Eu2 N2 Yb1 (P-3m1) | r2SCAN+rVV10 | energy above hull: 0.0 meV/atom | cohesive energy: 4.58 eV/atom | density: 8.62 g/cm³ | formation energy with spin-orbit coupling: -1.286 eV/atom